tetragonal Rh$_{2}$LaGe$_{2}$ [#139], dilute P impurity; r2SCAN (remark: it replaces Ge); heat of solution at saturation: 0.16 eV; change of volume: -4.1 Å³ per solute atom
LaMnSi2 [Cmcm], dilute Y solute; r2SCAN (remark: it replaces La); heat of solution at saturation: 0.27 eV; change of volume: -7.8 Å³ per solute atom
Hf2Ga3 [Fdd2], dilute In solute; r2SCAN (remark: it replaces Ga); heat of solution at saturation: 0.51 eV; change of volume: 7.2 Å³ per solute atom
Ti4GeSi3 [P21/m], dilute Ga solute; r2SCAN (remark: it replaces Si); heat of solution at saturation: 0.17 eV; change of volume: 2.8 Å³ per solute atom
tetragonal Zr$_{3}$Te [#82], dilute Al impurity; r2SCAN (remark: it replaces Te); heat of solution at saturation: -0.07 eV; change of volume: -3.1 Å³ per solute atom
orthorhombic RhTaGe [#62], dilute Sn impurity; r2SCAN (remark: it replaces Ge); heat of solution at saturation: 1.37 eV; change of volume: 7.6 Å³ per solute atom